Simulation summary

Task: estimate the DFT-r2SCAN result for Sc2NbMo3 in R-3m.
Answer: volume of the unit cell (hexagonal axes, Z = 3) 335.7 Å³

Task: estimate the DFT-r2SCAN result for LaY4Bi4Sb in Immm.
Answer: volume of the unit cell (Z = 2) 646.1 Å³ and volume per atom 32.30 Å³

Q: What does DFT-r2SCAN give for LaFe2C2 in Fddd?
A: The volume of the unit cell is 475.5 Å³ and the number of atoms in the cell is 40.

Q: What does DFT-r2SCAN give for CoPd5P in P4/mmm?
A: The volume of the unit cell is 102.3 Å³ and the number of atoms in the cell is 7.